| compound | symmetry | theory | unit-cell volume [Å³] | number of formula units Z |
|---|---|---|---|---|
| In3AsSe2 | I4/mmm | r2SCAN+rVV10 | 285.6 | 2 |